Simulation summary

compound & space group & case & functional & remark & result \\
\hline
alpha-quartz-type gallium arsenate & P3$_1$21, #152 & molybdenum substitutional on arsenic & DFT-HSE06 & - & (+/0) CTL above the VBM 4.31 eV; (+/0) CTL below the CBM 1.10 eV; (0/−) CTL above the VBM 4.80 eV; (0/−) CTL below the CBM 0.61 eV \\
MgGa2SiN4 & I-42m & +1.5% biaxial strain in the (001) plane & GW (G0W0 from r2SCAN) & - & calculated E$_{gap}$ 4.36 eV \\
C$_{11}$H$_{11}$FO$_2$ & P2$_1$, #4 & - & r2SCAN + spin-orbit coupling & - & valence-band spin-splitting energy 0.00 meV; spin splitting Δ$_{CB}$ 0.00 meV \\
Sc$_3$Mg$_2$Ni$_3$ & P6$_3$/mcm, #193 & - & DFT-r2SCAN & - & mean atomic volume 17.2 Å³ per atom \\
Ni3N & P6322 & - & DFT-HSE06 & - & average DOS within approximately ±0.2 eV of the Fermi level 0.333 states/eV per atom \\
Mg3Pd2Cu & P4/mmm & - & vdW-DF2 & - & ΔH$_f$ -0.60 eV/atom \\
Co$_3$CuGa$_4$ & Pmmm, #47 & - & DFT-r2SCAN & - & compression modulus 161 GPa \\
BiNS2Cl6 & Immm & - & r2SCAN+D3(BJ) & - & m$_e$* 0.42 m0 \\
Mn2P5O16 & P2/c & - & r2SCAN+U & - & compression modulus 49 GPa \\
WSe$_3$ (tungsten triselenide) & Im$\bar{3}$, #204 & -3% biaxial strain in the (001) plane, other dimensions held & GFN1-xTB (tight binding) & - & calculated E$_{gap}$ 0.00 eV \\
HfCu$_2$ & P6/mmm, #191 & +0.75% biaxial strain in the (0001) plane & HSEsol & doubtful & energy difference ΔE with respect to the unstrained lattice 1.607 meV atom⁻¹ \\
La$_6$NSe$_3$S$_2$ & C2/m, #12 & - & r2SCAN+rVV10 & - & visible light transmittance of a 10 nm film 81 %; hyperbolic window width 0.00 eV; average interband contribution to Im(ε) in the 800–2500 nm range 29 \\
La4Bi3Sb & P2/c & - & r2SCAN+rVV10 & - & lanthanum 5d density of states at the Fermi energy per eV per lanthanum atom 0.066; lanthanum 4f density of states at the Fermi energy per eV per lanthanum atom 0.018; bismuth 6s density of states at the Fermi energy per eV per bismuth atom 0.00; bismuth 6p density of states at the Fermi energy per eV per bismuth atom 0.061; antimony 5s density of states at the Fermi energy per eV per antimony atom 0.00; antimony 5p density of states at the Fermi energy per eV per antimony atom 0.050 \\
ZnSnO & R3m, #160 & - & r2SCAN+rVV10 & - & mass density 6.58 g cm⁻³; energy relative to competing phases 52 meV atom⁻¹; cohesive energy (E$_{coh}$) 3.72 eV/atom; DOS(E$_F$) 0.15 per eV per atom \\
BaCaMn$_4$Bi$_4$ & Pm, #6 & - & DFT-PBEsol & not the ground state & total magnetic moment per atom 1.37 μB/atom \\
titanite (calcium titanium silicate) & C2/c, #15 & - & DFT-r2SCAN & - & RMS atomic displacement (Ca, a axis, 298 K) 0.104 Å; square root of the b-axis mean-square displacement of Ca at 298 K 0.068 Å; u$_{rms}$ of Ca along c at 298 K 0.150 Å; RMS atomic displacement (Ti, a axis, 298 K) 0.067 Å; square root of the b-axis mean-square displacement of Ti at 298 K 0.071 Å; u$_{rms}$ of Ti along c at 298 K 0.077 Å \\
PdSb$_2$S$_4$ & P2$_1$/c, #14 & - & DFT-HSE06 & - & calculated E$_{gap}$ 1.41 eV \\
La4Pd3Au5 & Pm & - & DFT-r2SCAN & - & elastic constant C$_{44}$ 28.1 GPa; elastic constant C$_{55}$ 13.7 GPa; elastic constant C$_{66}$ 28.5 GPa; elastic constant C$_{15}$ -0.5 GPa; elastic constant C$_{25}$ 0.0 GPa; elastic constant C$_{35}$ -1.9 GPa \\
MnCu$_3$Au$_{12}$ & P4/mmm, #123 & - & DFT-r2SCAN & - & ΔH$_f$ -0.07 eV/atom \\
BaScBS$_4$ & P2$_1$/m, #11 & - & DFT-r2SCAN & - & electron effective mass m$_e$* along the b direction 0.87 m0; electron effective mass at 2° from [10$\bar{1}$] 1.3 m0; electron effective mass at 17° from [101] 2.0 m0 \\
NbPdTe$_5$ & Cmcm, #63 & - & r2SCAN+rVV10 & - & total magnetic moment per atom 0.00 μB/atom \\
Ba$_3$SrPt & C2/m, #12 & - & r2SCAN+rVV10 & - & mean atomic volume 50.8 Å³ per atom \\
FeCoPd$_2$ & Cm, #8 & - & DFT-r2SCAN & - & EFG V$_{zz}$ (Fe) 2.29 ×10²¹ V/m²; EFG asymmetry parameter η at the Fe site 0.36; EFG V$_{zz}$ (Co) 2.58 ×10²¹ V/m²; EFG asymmetry parameter η at the Co site 0.76; magnitude of e²qQ/h at the Co site 26.2 MHz; highest pure quadrupole resonance frequency of cobalt 5.27 MHz \\
ScNi2Ge2 & I4/mmm & (100) surface, 5.8 Å film & BEEF-vdW & doubtful: it includes the strain energy of another functional's geometry & γ$_{surf}$ 1.52 J/m² \\